The (0 0 1) facet of orthorhombic intermetallic La3PdCu3 (space group Imm2, No. 44) was studied in r2SCAN, where its adsorption energy of whole CH4 in r2SCAN equals -0.14 eV.